Computed values

Ag2WSe4 (space group I-42m) / vdW-DF-cx / volume of the conventional unit cell 362.5 Å³ / number of atoms in the cell 14
Ag2CuHgAs2S6 (space group P1, no. 1) / DFT (LDA) / cell volume V (Z = 1) 229.6 Å³
CdZnSSe (space group R3m, no. 160) / DFT-PBEsol / unit-cell volume (hexagonal axes) 280.6 Å³ / number of formula units Z 3
Si3Ge2Sn (space group P3m1, no. 156) / DFT-PBEsol / volume of the conventional unit cell (6 atoms) 138.0 Å³